Computed values

According to r2SCAN+rVV10, C10H20Cl2N4Pd (P21/c) has a formation energy from the elements of -0.2 eV/atom.